Calculated properties

rock-salt europium selenide [Fm-3m] was studied in HSE06+D3, where its unit cell volume (8 atoms) equals 225.6 Å³.
Within DFT (LDA), HfNb [Fd-3m] is found to have a unit cell volume of 300.1 Å³, a number of atoms in the cell of 16 and a volume per atom of 18.76 Å³.